Computed values

[DFT (PBEsol)] Co2PtGa3 [P4/mmm]: cell volume V (6 atoms) = 75.93 Å³